Computed values

r2SCAN+U+rVV10 predicts that Rb3W2Cl9 (P63/mmc) has a lattice vibrational free energy at 50 K of 25 meV/atom, a lattice vibrational free energy at 100 K of 19 meV/atom, a lattice vibrational free energy at 200 K of -7 meV/atom, a lattice vibrational free energy at 298 K of -43 meV/atom, a lattice vibrational free energy at 600 K of -199 meV/atom and a lattice vibrational free energy at 1000 K of -465 meV/atom.
r2SCAN shifted to the HSE06 gap predicts that Ba2Ag8Se7 (Pmn21, No. 31) has a long-wavelength refractive index of 2.86, a high-frequency dielectric constant of 8.20, a 589 nm refractive index of 3.59, an optical anisotropy Δn in the long-wavelength limit of 0.281, a birefringence (λ = 589 nm) of 0.576 and a lowest photon energy with direct absorption coefficient α_dir ≥ 1 μm⁻¹ of 1.62 eV.
r2SCAN+rVV10 gives Pb2O3 (R-3) (at 600 K) a wavenumber below which vibrational modes carry 50% of the heat current of 34 cm⁻¹ and a wavenumber below which vibrational modes carry 90% of the heat current of 125 cm⁻¹.
HSE gives MgCdGe2As4 (I-4, No. 82) (at 2 GPa) (remark: without LO-TO splitting) an ω_max(Γ) of 309 cm⁻¹.
r²SCAN predicts that the (001) surface of Ba7Ge6 (Pnma, No. 62) (2 Ba (out of 6 Ba) termination above 4 Ba (out of 6 Ba), Ge, Ge and BaGe4) has a scalar surface stress ½ Tr f (positive if tensile) of 0.6 N/m.
r²SCAN gives AgAuZn6 (R-3) a density of states at the Fermi level of 0.23 per eV per atom.
r²SCAN predicts that Sr2PtIn6 (P-3m1, No. 164) has an Im ε_inter at ħω = 3 eV of 11 and an Im ε_inter at ħω = 5 eV of 4.4.
r²SCAN predicts that Ni8Al (I4/mmm, No. 139) has a C11 of 379 GPa, a C12 of 83.1 GPa, a C13 of 170 GPa, a C33 of 290 GPa, a C44 of 144 GPa and a C66 of 57.5 GPa.
HSE06 + SOC predicts that negative charge carriers (e⁻) in Cs2CO3 (Pnma, No. 62) has a S (900 K, doping 1e+18 cm⁻³) of -564 uV/K, a S (900 K, doping 1e+19 cm⁻³) of -367 uV/K and a S (900 K, doping 1e+20 cm⁻³) of -181 uV/K.
r2SCAN+U predicts that MgV4O10 (Pmm2) has an electron density-of-states effective mass of 7.3 m_0, an effective DOS Nc (T = 300 K) of 5e+20 cm⁻³, an energy of the next same-spin conduction band above the lowest conduction band of 0.45 eV, a hole effective mass mh* of 9.0 m_0, a valence band DOS mass of 9.1 m_0 and a valence band effective density of states Nv at room temperature of 6.9e+20 cm⁻³.
HSE gives SrYb2(PO4)2·2H2O (C2/m, No. 12) a calculated VBM–CBM gap of 1.7 eV.
GFN1-xTB (tight binding) predicts that TiSSe (I212121, No. 24) (+1% uniaxial strain along [010]) (remark: doubtful: it relaxed to a cell whose proportions differ from the given one's by over 8%) has a volume of 23 A^3/atom.
r2SCAN + SOC gives negative charge carriers (e⁻) in HfFeIrAl (F-43m, No. 216) (remark: The undoped crystal's own electrons and holes change the coefficient by 10 μV/K or more up to 10¹⁹ per cm³ at 600 K and up to 10²⁰ at 900 K, and the second set's often at heavier doping and lower temperature too. Those values, of which some even have their sign reversed, hang on the gap, and on giving electrons and holes the same relaxation time. HSE06 gives these bands a gap of 1.40 eV) a S (600 K, doping 1e+18 cm⁻³) of -51 uV/K, a S (600 K, doping 1e+19 cm⁻³) of -478 uV/K, a S (600 K, doping 1e+20 cm⁻³) of -361 uV/K and a S (600 K, doping 1e+21 cm⁻³) of -174 uV/K.
LDA gives SrO2 (C2/c) (+1.5% shear strain between [010] and [001]) a calculated VBM–CBM gap of 2.9 eV.
r2SCAN+U shifted to the HSE06 gap gives K3CuNi2F9 (C2/m, No. 12) a lowest photon energy with direct absorption coefficient α_dir ≥ 1 μm⁻¹ of 4.91 eV, a calculated absorption onset energy minus bandgap of 0.60 eV, a lowest photon energy with direct absorption coefficient α_dir ≥ 10 μm⁻¹ of 6.02 eV, a direct optical absorption coefficient α at λ = 589 nm of 0.00 per μm and a theoretical maximum power conversion efficiency of a 0.5 μm thick solar cell from direct absorption of 0.0 %.
r2SCAN+rVV10 with HSE06 band edges predicts that V_C in CdC4N2H4Cl2 (C2/m, No. 12) (in equilibrium with the phases into which the crystal would decompose) has a ΔEf(q = +2) with the Fermi energy at the VBM of 0.59 eV, a ΔEf(q = +1) with the Fermi energy at the VBM of 0.81 eV, a ΔEf(q = 0) with the Fermi energy at the VBM of 2.40 eV, a ΔEf(q = -1) with the Fermi energy at the VBM of 5.70 eV and a ΔEf(q = -2) with the Fermi energy at the VBM of 10.21 eV.